First-principles data

At the r2SCAN+U level, triclinic NiGe2O5 (P-1) shows a volume of the conventional unit cell (64 atoms) of 669.4 Å³ and a volume per atom of 10.46 Å³.

According to EAM (force field), HfGa2-type TiAl2 has a volume of the conventional unit cell (Z = 8) of 398.4 Å³.

According to PBEsol, tetragonal NaAlSe2 (I-42d) has a volume of the conventional unit cell (16 atoms) of 412.5 Å³.

According to r2SCAN+rVV10, rhombohedral TlNi3CoO8 (R-3m) has a volume of the conventional unit cell (hexagonal axes, Z = 3) of 528.8 Å³ and a volume per atom of 13.56 Å³.

At the rVV10 level, orthorhombic NbSe2 (Fmm2) shows a volume of the conventional unit cell (Z = 4) of 276.4 Å³.

At the r2SCAN level, Ta2ON2 (Pca21) shows a volume of the conventional unit cell (80 atoms) of 904.8 Å³.

According to PBE+D3(BJ), rhombohedral Ga2TeSe (R3m) has a volume of the conventional unit cell (hexagonal axes) of 649.3 Å³ and a number of formula units Z of 6.

At the SevenNet-0 (machine-learned potential) level, orthorhombic Ag4InSn (Amm2) shows a volume of the conventional unit cell (12 atoms) of 240.6 Å³ and a volume per atom of 20.05 Å³.

According to PBEsol, monoclinic Ag5Au7Sb4O16 (P2) has a volume of the conventional unit cell of 460.9 Å³ and a number of atoms in the cell of 32.

According to LDA, trigonal TaRuCN (P3m1) has a volume of the conventional unit cell (Z = 1) of 49.30 Å³ and a volume per atom of 12.33 Å³.

According to PBEsol, rhombohedral NiCuCl6 (R-3) has a volume of the conventional unit cell (hexagonal axes, 24 atoms) of 459.3 Å³ and a volume per atom of 19.14 Å³.

At the PET-OMat-S (machine-learned potential) level, tetragonal SiGe7 (P-4m2) shows a volume of the conventional unit cell of 187.3 Å³ and a number of formula units Z of 1.

According to PET-MAD-S 1.6 (machine-learned potential), β-Ti3Au (Pm-3n) has a volume of the conventional unit cell (Z = 2) of 132.8 Å³.

According to SCAN+rVV10, fluorite-type PtAl2 has a volume of the conventional unit cell of 201.0 Å³ and a number of formula units Z of 4.

At the PBEsol level, rhombohedral AlNbN2 (R-3m) shows a volume of the conventional unit cell (hexagonal axes) of 112.8 Å³ and a number of formula units Z of 3.

At the BLYP level, trigonal Sc2GaN3 (P-3m1) shows a volume of the conventional unit cell of 67.75 Å³ and a number of atoms in the cell of 6.

At the r2SCAN level, orthorhombic SrAl2HfO6 (Imm2) shows a volume of the conventional unit cell of 205.8 Å³ and a number of formula units Z of 2.

According to r2SCAN+rVV10, monoclinic Cd(NH3)2Br2 (C2/m) has a volume of the conventional unit cell (22 atoms) of 291.9 Å³ and a volume per atom of 13.27 Å³.

According to PBE, Hf2PdCu (Amm2) has a volume of the conventional unit cell of 144.6 Å³, a number of formula units Z of 2 and a volume per atom of 18.08 Å³.

According to r2SCAN, orthorhombic SnSiO4 (Cmmm) has a volume of the conventional unit cell of 118.6 Å³ and a number of formula units Z of 2.

According to r2SCAN+rVV10, Ba4GeSiS8 (Pmc21) has a volume of the conventional unit cell of 738.6 Å³ and a number of formula units Z of 2.

According to PBE+D3, Ba2BiInSe5 (Cmc21) has a volume of the conventional unit cell of 1078 Å³ and a number of atoms in the cell of 36.

According to r2SCAN, Nb2Al2Si2H (P1) has a volume of the conventional unit cell (7 atoms) of 95.27 Å³.

At the SevenNet-0 (machine-learned potential) level, Sn2BiTaO6 (Pmm2) shows a volume of the conventional unit cell of 168.7 Å³ and a number of atoms in the cell of 10.

According to PET-OMAD-S+D3(BJ) (machine-learned potential), tetragonal GaAl4P5 (I-4) has a volume of the conventional unit cell of 397.7 Å³ and a number of atoms in the cell of 20.

At the PBEsol level, trigonal SnGe4Pb7 (P3m1) shows a volume of the conventional unit cell (Z = 1) of 325.5 Å³ and a volume per atom of 27.12 Å³.

According to PET-OMAD-S (machine-learned potential), orthorhombic CsAsI4 (Cmmm) has a volume of the conventional unit cell (12 atoms) of 581.0 Å³.

According to PET-OMat-S (machine-learned potential), ScY (R-3m) has a volume of the conventional unit cell (hexagonal axes, 6 atoms) of 170.0 Å³.

At the r2SCAN+D4 level, rhombohedral LaAu4AgGa2 (R-3m) shows a volume of the conventional unit cell (hexagonal axes, Z = 3) of 475.2 Å³.

At the r2SCAN level, tetragonal ZrPd5Sb (P4/mmm) shows a volume of the conventional unit cell of 122.4 Å³ and a number of atoms in the cell of 7.

At the SevenNet-l3i5 (machine-learned potential) level, trigonal TiNbNi2Zn2 (P-3m1) shows a volume of the conventional unit cell of 83.99 Å³ and a number of formula units Z of 1.

According to AM05, tetragonal TiNi (P4/nmm) has a volume of the conventional unit cell of 52.41 Å³ and a number of atoms in the cell of 4.